crystal  symmetry  system  theory  electronic density of states near the Fermi level (within about 0.4 eV) [states/eV per atom]
Mg9InSn2  P4/mmm  on the lattice of Mg9InGa2  r2SCAN+rVV10  0.346